Calculated properties

formula; symmetry; method; shortest Sn–neighbor distance in the first coordination shell [Å]; longest Sn–X distance (X = first-shell neighbor) [Å]
MoSn3S6Se2; C2/m; r²SCAN; 2.593; 2.706